Simulation summary

Task: estimate the PBE0 result for LuBiO4 (P21/c) (-1% uniaxial strain along [001]).
Answer: theoretical direct band gap 3.188 eV

Q: What does rev-vdW-DF2 give for monoclinic Ti2HgBr4 (C2/m)?
A: The theoretical direct band gap is 0.276 eV.